Computed values

| Compound | Symmetry | Functional | Energy above the ground-state hull [meV/atom] | E_coh [eV/atom] | Volumetric mass density [g/cm³] |
|---|---|---|---|---|---|
| BaRuO₄Br | C2/m, monoclinic | DFT (r2SCAN) | 95 | 4.53 | 3.84 |
| Rb₂CaCeS₄ | P2/m, monoclinic | r²SCAN+rVV10 | 4 | 4.55 | 3.56 |